DFT results

According to r2SCAN meta-GGA, SrLaMgRuO6 (Pc) has a bulk elastic modulus of 149 GPa. At the HSE06 hybrid DFT level, Ca2Ni3As (R-3m) shows a bulk elastic modulus of 92 GPa. According to r2SCAN+rVV10, SeS (C2) has a bulk elastic modulus of 11 GPa. According to r2SCAN meta-GGA, La6InSn2 (P-62m) has a bulk elastic modulus of 44 GPa. At the r2SCAN+rVV10 level, Tl4PbSe3 (I4/mcm) shows a bulk elastic modulus of 39 GPa. According to r2SCAN meta-GGA, Zr2Ni9Ga (P4/mmm) has a bulk elastic modulus of 192 GPa. According to r2SCAN meta-GGA, ScMnCuSi2 (I-4m2) has a bulk elastic modulus of 113 GPa. According to r2SCAN meta-GGA, CaAg4P2 (R-3m) has a bulk elastic modulus of 76 GPa. At the r2SCAN meta-GGA level, KZr4Ni2P3Te2 (R-3m) shows a bulk elastic modulus of 95 GPa. According to vdW-DF-cx, LiCrGe2O6 (P21/c) has a bulk elastic modulus of 109 GPa. According to rigid-ion Morse (force field), BaSr2Sc4O9 (R-3m) has a bulk elastic modulus of 131 GPa. At the r2SCAN+U level, Y2NiHfO6 (P21/c) shows a bulk elastic modulus of 174 GPa. According to r2SCAN meta-GGA, CuPtSbS2 (Cmc21) has a bulk elastic modulus of 105 GPa. At the r2SCAN+rVV10 level, C10H14CuN4O12 (P-1) shows a bulk elastic modulus of 26 GPa. In the lab, ZnSe (F-43m) shows a bulk modulus of 59.5 GPa. According to r2SCAN meta-GGA, 6H-ZnSe (P63mc) has a bulk elastic modulus of 65 GPa. At the MACE-MPA-0 (machine-learned potential) level, InGa3Al4As8 (R3m) shows a bulk elastic modulus of 70 GPa. At the r2SCAN+U level, Cs3MnF7 (P4/mbm) shows a bulk elastic modulus of 27 GPa. At the r2SCAN+rVV10 level, C10H9NO6Zn (P-1) shows a bulk elastic modulus of 24 GPa. At the r2SCAN meta-GGA level, K2Cd(SeO4)2·2H2O (P-1) shows a bulk elastic modulus of 34 GPa. According to r2SCAN meta-GGA, MnFe6Ge6 (P6/mmm) has a bulk elastic modulus of 125 GPa. According to r2SCAN meta-GGA, TaCuSi (Pnma) has a bulk elastic modulus of 207 GPa. According to r2SCAN meta-GGA, BaMg2Ge2 (I4/mmm) has a bulk elastic modulus of 48 GPa. At the MACE-MPA-0 (machine-learned potential) level, Lu2Si2Se7 (C2/m) shows a bulk elastic modulus of 46 GPa. According to r2SCAN+rVV10, Sn5O8 (P21/c) has a bulk elastic modulus of 64 GPa.